First-principles data

1. MnNb3Te6 (P6322): r2SCAN+rVV10 Fermi-level DOS projected onto Mn 3d orbitals (per eV per Mn atom) 0.17, Fermi-level DOS projected onto Nb 4d orbitals (per eV per Nb atom) 1.05, Fermi-level DOS projected onto Te 5s orbitals (per eV per Te atom) 0.013, Fermi-level DOS projected onto Te 5p orbitals (per eV per Te atom) 0.15
2. SrLaAg2 (Amm2): r2SCAN Fermi-level DOS projected onto Sr 4d orbitals (per eV per Sr atom) 0.61, Fermi-level DOS projected onto La 5d orbitals (per eV per La atom) 1.42, Fermi-level DOS projected onto La 4f orbitals (per eV per La atom) 0.13, Fermi-level DOS projected onto Ag 4d orbitals (per eV per Ag atom) 0.037
3. AlAuCa$_4$ (P2$_1$/m): r2SCAN Fermi-level DOS projected onto Ca 3d orbitals (per eV per Ca atom) 0.50, Fermi-level DOS projected onto Au 5d orbitals (per eV per Au atom) 0.032, Fermi-level DOS projected onto Al 3p orbitals (per eV per Al atom) 1.06
4. Pt$_7$ZrSr$_2$Ge$_3$ (I$\bar{4}$m2): r2SCAN Fermi-level DOS projected onto Sr 4d orbitals (per eV per Sr atom) 0.26, Fermi-level DOS projected onto Zr 4d orbitals (per eV per Zr atom) 0.22, Fermi-level DOS projected onto Pt 5d orbitals (per eV per Pt atom) 0.29, Fermi-level DOS projected onto Ge 4s orbitals (per eV per Ge atom) 0.036, Fermi-level DOS projected onto Ge 4p orbitals (per eV per Ge atom) 0.48